Ag1 Nb2 Se4 (space group Cmcm, no. 63) by r²SCAN (remark: the magnetic order is undecided) -> net moment 0.00 μB/formula unit
Ag1 F6 Fe1 Ni1 (space group P4/nmm, no. 129) by r²SCAN+U -> net moment 0.00 μB/formula unit
KNiPuSe3 (space group P21/m) by r²SCAN+rVV10 -> net moment 0.00 μB/formula unit
Br1 Cl5 Rb2 (space group Pmn2_1, no. 31) by r²SCAN+rVV10 -> net moment 0.00 μB/formula unit
Bi2 Hf3 N2 (space group R-3m, no. 166) by r²SCAN+D4 -> net moment 0.00 μB/formula unit
Ge2 Mn1 Re1 (space group P2_1, no. 4) by GGA-PBEsol (remark: other calculations of this phase find no net moment) -> net moment 1.82 μB/formula unit
Th2N2S (space group P-3m1) by r²SCAN -> net moment 0.00 μB/formula unit
HfV3O8 (space group Pmmm) by optB88-vdW (remark: another spin order may be lower) -> net moment 3.0 μB/formula unit
tetrataenite (FeNi) by r²SCAN -> net moment 3.53 μB/formula unit
Co1 H7 Mn2 (space group C2, no. 5) by r²SCAN -> net moment 0.00 μB/formula unit
Al16 Rh7 Zr6 (space group Fm-3m, no. 225) by r²SCAN (remark: the magnetic order is undecided) -> net moment 0.00 μB/formula unit
Ba5Pt2O9 (space group P321) by HSE06 -> net moment 0.00 μB/formula unit